Calculated properties

[r²SCAN+U] Bi₃MnO₇ in Pm: O 2p orbital occupancy per atom = 5.0, occupied O 2p band centre relative to the VBM = -2.94 eV
[r2SCAN meta-GGA] In₈Ga₂Sn in C2/m: Ga 4p orbital occupancy per atom = 1.9, E_F-referenced center of mass of the occupied Ga 4p partial DOS = -3.60 eV, Sn 5s orbital occupancy per atom = 1.6, E_F-referenced center of mass of the occupied Sn 5s partial DOS = -6.43 eV, Sn 5p orbital occupancy per atom = 2.2, E_F-referenced center of mass of the occupied Sn 5p partial DOS = -2.80 eV
[r²SCAN+rVV10] C₃H₆N₁₀O in P2₁/c: N 2p orbital occupancy per atom = 3.3, occupied N 2p band centre relative to the VBM = -5.41 eV
[r2SCAN meta-GGA] ScNiIrSi2 in I-4m2: Sc 3d orbital occupancy per atom = 1.9, E_F-referenced center of mass of the occupied Sc 3d partial DOS = -2.40 eV, Ni 3d orbital occupancy per atom = 8.9, E_F-referenced center of mass of the occupied Ni 3d partial DOS = -2.66 eV, Ir 5d orbital occupancy per atom = 8.2, E_F-referenced center of mass of the occupied Ir 5d partial DOS = -3.98 eV
[r²SCAN+rVV10] C₅H₁₁N₃S in P2₁/c: S 3p orbital occupancy per atom = 4.5, occupied S 3p band centre relative to the VBM = -1.11 eV
[r2SCAN meta-GGA] Mg₂CuAg in P4/mmm: Cu 3d orbital occupancy per atom = 9.9, E_F-referenced center of mass of the occupied Cu 3d partial DOS = -3.12 eV, Ag 4d orbital occupancy per atom = 9.9, E_F-referenced center of mass of the occupied Ag 4d partial DOS = -5.44 eV
[r2SCAN meta-GGA] BaRuGe₂ in P2₁/m: Ge 4p orbital occupancy per atom = 3.0, E_F-referenced center of mass of the occupied Ge 4p partial DOS = -2.60 eV
[r2SCAN meta-GGA] SrMgZn2Ge2 in P-3m1: Zn 3d orbital occupancy per atom = 10, E_F-referenced center of mass of the occupied Zn 3d partial DOS = -8.08 eV, Ge 4s orbital occupancy per atom = 1.7, E_F-referenced center of mass of the occupied Ge 4s partial DOS = -8.92 eV, Ge 4p orbital occupancy per atom = 4.2, E_F-referenced center of mass of the occupied Ge 4p partial DOS = -2.83 eV
[r2SCAN meta-GGA] Y₂SnN in R3̄m: N 2p orbital occupancy per atom = 4.1, E_F-referenced center of mass of the occupied N 2p partial DOS = -3.82 eV
[r2SCAN meta-GGA] Li₄Gd₃Pb₄ in Immm: Pb 6p orbital occupancy per atom = 3.3, E_F-referenced center of mass of the occupied Pb 6p partial DOS = -1.70 eV
[r2SCAN meta-GGA] Sc₁₄HfNb in Amm2: Sc 3d orbital occupancy per atom = 1.8, E_F-referenced center of mass of the occupied Sc 3d partial DOS = -0.93 eV, Hf 5d orbital occupancy per atom = 3.2, E_F-referenced center of mass of the occupied Hf 5d partial DOS = -1.09 eV, Nb 4d orbital occupancy per atom = 4.5, E_F-referenced center of mass of the occupied Nb 4d partial DOS = -1.15 eV
[r²SCAN+rVV10] Cs2LiCdBr5 in Cmc21: Cs 5p orbital occupancy per atom = 6.0, occupied Cs 5p band centre relative to the VBM = -6.44 eV, Cd 4d orbital occupancy per atom = 10, occupied Cd 4d band centre relative to the VBM = -7.10 eV, Br 4p orbital occupancy per atom = 5.7, occupied Br 4p band centre relative to the VBM = -1.04 eV
[r²SCAN+rVV10] C₁₂H₆F₂N₂O₂ in P1̄: C 2p orbital occupancy per atom = 2.5, occupied C 2p band centre relative to the VBM = -5.49 eV, H 1s orbital occupancy per atom = 0.6, occupied H 1s band centre relative to the VBM = -6.87 eV, O 2p orbital occupancy per atom = 3.9, occupied O 2p band centre relative to the VBM = -5.81 eV
[r2SCAN meta-GGA] Y₂IrCu₂ in C2/c: Y 4d orbital occupancy per atom = 2.1, E_F-referenced center of mass of the occupied Y 4d partial DOS = -2.38 eV, Ir 5d orbital occupancy per atom = 8.2, E_F-referenced center of mass of the occupied Ir 5d partial DOS = -2.66 eV, Cu 3d orbital occupancy per atom = 9.7, E_F-referenced center of mass of the occupied Cu 3d partial DOS = -3.22 eV
[r²SCAN+rVV10] C₂₂H₂₄Cl₄Cu₂N₆S₂ in P1̄: N 2p orbital occupancy per atom = 3.5, occupied N 2p band centre relative to the VBM = -4.62 eV, H 1s orbital occupancy per atom = 0.6, occupied H 1s band centre relative to the VBM = -6.08 eV, Cu 3d orbital occupancy per atom = 9.3, occupied Cu 3d band centre relative to the VBM = -2.29 eV
[r2SCAN meta-GGA] tetragonal Heusler Rh₂MnSb: Rh 4d orbital occupancy per atom = 8.5, E_F-referenced center of mass of the occupied Rh 4d partial DOS = -2.98 eV, Mn 3d orbital occupancy per atom = 5.6, E_F-referenced center of mass of the occupied Mn 3d partial DOS = -3.19 eV, Sb 5s orbital occupancy per atom = 1.5, E_F-referenced center of mass of the occupied Sb 5s partial DOS = -11.24 eV
[r2SCAN meta-GGA] V₇Rh₆ in R3̄m: V 3d orbital occupancy per atom = 3.8, E_F-referenced center of mass of the occupied V 3d partial DOS = -1.90 eV, Rh 4d orbital occupancy per atom = 8.2, E_F-referenced center of mass of the occupied Rh 4d partial DOS = -3.48 eV
[r2SCAN meta-GGA] Sr₉H₁₄O₂ in P3̄: O 2p orbital occupancy per atom = 5.4, occupied O 2p band centre relative to the VBM = -1.03 eV, H 1s orbital occupancy per atom = 1.6, occupied H 1s band centre relative to the VBM = -1.08 eV
[r2SCAN meta-GGA] Sr₂Ir₃CuGe₄ in P4̄m2: Ge 4p orbital occupancy per atom = 3.0, E_F-referenced center of mass of the occupied Ge 4p partial DOS = -3.66 eV
[r2SCAN meta-GGA] LaGa2Al6 in P4/mmm: Ga 4p orbital occupancy per atom = 2.2, E_F-referenced center of mass of the occupied Ga 4p partial DOS = -3.18 eV, Al 3p orbital occupancy per atom = 2.0, E_F-referenced center of mass of the occupied Al 3p partial DOS = -4.16 eV
[r2SCAN meta-GGA] cubic NaTaO₃ in Pm3̄m: Ta 5d orbital occupancy per atom = 2.3, occupied Ta 5d band centre relative to the VBM = -3.91 eV, O 2p orbital occupancy per atom = 5.0, occupied O 2p band centre relative to the VBM = -2.44 eV
[r2SCAN meta-GGA] TiPdCu in I4mm: Ti 3d orbital occupancy per atom = 2.8, E_F-referenced center of mass of the occupied Ti 3d partial DOS = -2.30 eV, Pd 4d orbital occupancy per atom = 9.2, E_F-referenced center of mass of the occupied Pd 4d partial DOS = -3.83 eV, Cu 3d orbital occupancy per atom = 9.7, E_F-referenced center of mass of the occupied Cu 3d partial DOS = -3.34 eV
[r2SCAN meta-GGA] VPd₁₅In₄ in P4/mmm: In 5p orbital occupancy per atom = 1.9, E_F-referenced center of mass of the occupied In 5p partial DOS = -3.64 eV
[r²SCAN+rVV10] MnCPH₆Cl₃ in P1: Mn 3d orbital occupancy per atom = 5.2, occupied Mn 3d band centre relative to the VBM = -2.05 eV, C 2p orbital occupancy per atom = 3.5, P 3p orbital occupancy per atom = 2.9, H 1s orbital occupancy per atom = 0.7, occupied H 1s band centre relative to the VBM = -6.35 eV
[r²SCAN+U] CrVMoO₆ in P4₂nm: Cr 3d orbital occupancy per atom = 4.0, occupied Cr 3d band centre relative to the VBM = -2.47 eV, V 3d orbital occupancy per atom = 2.9, occupied V 3d band centre relative to the VBM = -3.19 eV, Mo 4d orbital occupancy per atom = 3.4, occupied Mo 4d band centre relative to the VBM = -4.40 eV
[r2SCAN meta-GGA] CaRh₃As₂ in C2/m: Rh 4d orbital occupancy per atom = 8.4, E_F-referenced center of mass of the occupied Rh 4d partial DOS = -2.64 eV, As 4s orbital occupancy per atom = 1.6, E_F-referenced center of mass of the occupied As 4s partial DOS = -12.11 eV, As 4p orbital occupancy per atom = 3.6, E_F-referenced center of mass of the occupied As 4p partial DOS = -4.46 eV
[r²SCAN+rVV10] SnN₂Te₂ in C2/m: Sn 5s orbital occupancy per atom = 1.4, E_F-referenced center of mass of the occupied Sn 5s partial DOS = -7.60 eV, Sn 5p orbital occupancy per atom = 2.3, E_F-referenced center of mass of the occupied Sn 5p partial DOS = -4.24 eV, N 2p orbital occupancy per atom = 3.0, E_F-referenced center of mass of the occupied N 2p partial DOS = -6.69 eV
[r2SCAN meta-GGA] GdNi₃Al₉ in R32: Al 3p orbital occupancy per atom = 2.2, E_F-referenced center of mass of the occupied Al 3p partial DOS = -3.53 eV
[r²SCAN+rVV10] Y₄GeTe₂S in P2/m: Y 4d orbital occupancy per atom = 2.1, E_F-referenced center of mass of the occupied Y 4d partial DOS = -3.26 eV, Ge 4s orbital occupancy per atom = 1.3, E_F-referenced center of mass of the occupied Ge 4s partial DOS = -8.60 eV, Ge 4p orbital occupancy per atom = 3.3, E_F-referenced center of mass of the occupied Ge 4p partial DOS = -2.12 eV
[r²SCAN+rVV10] C₄H₁₂AgNS₅ in Cc: Ag 4d orbital occupancy per atom = 9.8, occupied Ag 4d band centre relative to the VBM = -3.37 eV, C 2p orbital occupancy per atom = 3.0, occupied C 2p band centre relative to the VBM = -6.93 eV, N 2p orbital occupancy per atom = 2.3, occupied N 2p band centre relative to the VBM = -7.94 eV
[r2SCAN meta-GGA] BaBiVO₅ in P1̄: Ba 5p orbital occupancy per atom = 5.9, occupied Ba 5p band centre relative to the VBM = -10.30 eV, Bi 6s orbital occupancy per atom = 1.7, occupied Bi 6s band centre relative to the VBM = -7.85 eV, Bi 6p orbital occupancy per atom = 1.4, occupied Bi 6p band centre relative to the VBM = -3.12 eV
[r²SCAN+U] Bi₂MnScO₆ in C2/c: Bi 6s orbital occupancy per atom = 1.7, occupied Bi 6s band centre relative to the VBM = -8.59 eV, Bi 6p orbital occupancy per atom = 1.4, occupied Bi 6p band centre relative to the VBM = -3.82 eV, Mn 3d orbital occupancy per atom = 4.9, occupied Mn 3d band centre relative to the VBM = -3.48 eV